Computed values

optB86b-vdW run on CaMg4Sb2Te2 [P-3m1] finished: cell volume (Z = 1) = 247.7 Å³
HSE06+D3 run on La2I3Cl3 [P-6] finished: cell volume = 243.6 Å³, number of atoms in the cell = 8